## RbHgUCl₆ (No. 163)
r2SCAN+rVV10 results
conduction-band effective mass along c: 42 m₀

## Y₃AsSe₆ (No. 36)
r2SCAN+rVV10 shifted to the HSE06 gap results
refractive index n (λ → ∞): 2.95
electronic contribution to the dielectric constant: 8.73
index of refraction n for 589 nm light: 3.69
Δn (long-wavelength limit): 0.305
birefringence Δn at 589 nm: 0.770
energy at which direct absorption first reaches 1 per micrometre: 1.81 eV

## CaLa₃Y₃Se₈ (No. 166)
r2SCAN+rVV10 results
wavelength of the dip in reflectivity: 510 nm
reflectivity at the dip: 9 %

## Zr₂S₃ (No. 148), (112̄0) surface plane, 9.2 Å slab
DFT-r2SCAN results
surface energy: 0.83 J m-2

## Sr₂RhCuZn₆ (No. 225)
DFT-r2SCAN results
mean atomic volume: 21.1 Å³/atom

## (NO2)2Zr4(NO3)(PO4)2(OH)F10 (P1)
G₀W₀@HSE06 results
smallest direct quasiparticle gap from G0W0 on top of HSE06: 7.66 eV
difference between the lowest direct and fundamental band gaps (E_dir − Eg) from G₀W₀ on top of HSE06: 0.00 eV

## Nb₂O₂(Se₂O₅)(SeO₃)₂ (No. 7), substitutional F on the O site, Wyck. 2a, frac. coords. 0.59 0.1 0.33
DD-RSH-CAM results
remark: further charges may be stable
(1+/1-) transition level above the valence band: 3.61 eV
(1+/1-) transition level below the conduction band: 1.29 eV

## TaMo₅Pt₂ (No. 115)
PET-OMat-S (machine-learned potential) results
mean atomic volume: 16.0 Å³/atom

## Au₃Ga₂Bi₂ (No. 12)
DFT-r2SCAN results
N(EF) with SOC: 0.26 per eV per atom

## Ca₂AgAu₄Al₃ (No. 115)
DFT-r2SCAN results
average Bader charge of Ca: 1.47 e
average Bader charge of Ag: -0.21 e
average Bader charge of Au: -1.86 e
average Bader charge of Al: 1.57 e

## K₄Bi₃SbS₄Se₄ (No. 8)
DFT-HSE06 results
calculated band gap Eg: 1.63 eV

## Na(110) on Ga-ended Ti2GaC(0001) (211 MAX structure)
r2SCAN+rVV10 results
work of separation (WoS): 1.22 J m-2
effective work of adhesion min(W_sep, 2γ_metal): 0.526 J m-2
wetting angle θ: 0 degrees
separation between the metal and substrate slabs: 2.15 angstrom

## Ag₂In₂SeS₃ (No. 5)
DFT-HSE06 results
calculated minimum vertical gap between the valence and conduction bands: 1.35 eV
calculated electronic band gap Eg with SOC included: 1.34 eV

## BaMgZrSe₄ (No. 125), +1.6% (001) biaxial strain
PET-OMat-S (machine-learned potential) results
lowest Γ-point phonon frequency excluding acoustic modes (imaginary reported as negative): 35.71 cm⁻¹

## Cr2(SO4)3 (R-3), (0001) surface, ending in Cr over 3 O, from the bulk band edges
DFT-HSE06 results
surface ionization potential: 9.09 eV

## Sr₄Ag (No. 221)
DFT-r2SCAN results
principal EFG component Vzz at the Ag site: 0.00 ×10²¹ V/m²

## In2Al2P3Sb (R3m), Te substituting for Sb, 1 in 4
r2SCAN-L results
remark: doubtful: it includes the strain energy of another functional's geometry
substitutional energy: 0.05 eV

## Sr₂CoO₂Cl₂ (No. 139)
r2SCAN+U results
average vibrational frequency of the strontium atoms: 131 cm⁻¹
average vibrational frequency of the cobalt atoms: 203 cm⁻¹
average vibrational frequency of the oxygen atoms: 362 cm⁻¹
average vibrational frequency of the chlorine atoms: 156 cm⁻¹

## MgSe₂(100) deposited on Ca₄P₂O(001)
r2SCAN+rVV10 results
work of interfacial separation: 0.98 J m-2
smallest cross-interface atomic separation: 2.29 angstrom
interface dipole: 1.08 eV

## SrCoF₅ (No. 15)
r2SCAN+U results
stiffness matrix element C11: 137 GPa
stiffness matrix element C12: 19.0 GPa
stiffness matrix element C13: 49.4 GPa
stiffness matrix element C22: 111 GPa
stiffness matrix element C23: 47.8 GPa
stiffness matrix element C33: 99.9 GPa

## CsRbAu₂Cl₂F₄ (No. 8)
DFT-r2SCAN results
remark: doubtful
directional harmonic mean hole mass ⟨1/mh*⟩⁻¹: 3.027 m₀

## Ga₄Sn (No. 12)
DFT-r2SCAN results
density of states at the Fermi level: 0.31 per eV per atom

## TeOBr₂ (No. 44), (150) surface plane
r2SCAN+rVV10 results
surface energy: 0.16 J m-2

## Nb5Si3 on Si(111), with segregated Sn
r2SCAN with HSE06 band edges results
remark: this method failed its lab check
φBn: 0.44 eV
φBp: 0.68 eV

## La₂Pd₃SnGe₄ (No. 115)
DFT-r2SCAN results
N(EF) with SOC: 0.29 per eV per atom

## 2H-MoSe2 (P63/mmc), holes
r2SCAN+SOC results
remark: The undoped crystal's own electrons and holes change the coefficient by 10 μV/K or more up to 10¹⁸ per cm³ at 900 K, and the second set's often at heavier doping and lower temperature too. Those values hang on the gap, and on giving electrons and holes the same relaxation time. r2SCAN usually makes a gap too narrow. HSE06 gives these bands a gap of 1.46 eV
thermoelectric power at 900 K and a carrier density of 1e+18 cm⁻³: 502 μV/K
thermoelectric power at 900 K and a carrier density of 1e+19 cm⁻³: 451 μV/K
thermoelectric power at 900 K and a carrier density of 1e+20 cm⁻³: 262 μV/K
thermoelectric power at 900 K and a carrier density of 1e+21 cm⁻³: 124 μV/K

## BiCuPtS3 (P212121)
DFT-r2SCAN results
NLO coefficient d_powder: 95.8 pm/V
max. d_SHG (all polarizations parallel): 131 pm/V
Miller coefficient: 0.022 pm/V

## Mg2Bi2S4IBr (Cm)
MS-B86bl results
remark: doubtful
directional harmonic mean hole mass ⟨1/mh*⟩⁻¹: 1.022 m₀

## Mg₂TiO₄ (No. 91), substitutional F on the O site, position 8d, fractional coordinates 0.03, 0.26, 0.75, growth limit with the lowest E_form for this defect
r2SCAN with HSE06 band edges results
remark: further charges may be stable
formation energy (charge +1, Fermi level at VBM): -3.77 eV
formation energy (charge 0, Fermi level at VBM): 0.15 eV

## hexagonal CdSe(101̄0) deposited on Ag₂O₃(110)
r2SCAN+rVV10 results
work of interfacial separation: 1.73 J m-2
smallest cross-interface atomic separation: 1.74 angstrom
interface dipole: -0.941 eV

## Zn3CdHg6S2Te8 (Cm)
DFT-PBEsol results
E_form: -0.25 eV atom⁻¹

## Sr₂ZnN₂(001) deposited on InP(100)
r2SCAN+rVV10 results
work of interfacial separation: 1.05 J m-2
smallest cross-interface atomic separation: 2.17 angstrom
interface dipole: -2.83 eV